r2SCAN run on KInGe2O6 (space group C2/c) finished: electron polaron coupling constant α = 1.59, electron polaron binding energy E_p = 101 meV, m*_pol (electron) = 0.46 m0, effective longitudinal optical phonon frequency = 62 meV
r2SCAN run on cuprite (Cu2O) finished: electron polaron coupling constant α = 0.178, electron polaron binding energy E_p = 10 meV, m*_pol (electron) = 0.97 m0, dimensionless Fröhlich hole–phonon coupling constant = 0.195, hole polaron stabilization energy = 11 meV, hole effective mass including the polaron correction = 1.6 m0
r2SCAN run on HP2-SiS2 finished: electron polaron coupling constant α = 1.17, electron polaron binding energy E_p = 66 meV, effective longitudinal optical phonon frequency = 57 meV
r2SCAN run on cervantite (SbO2) finished: electron polaron coupling constant α = 2.36, electron polaron binding energy E_p = 152 meV, m*_pol (electron) = 1.4 m0, dimensionless Fröhlich hole–phonon coupling constant = 3.97, hole polaron stabilization energy = 262 meV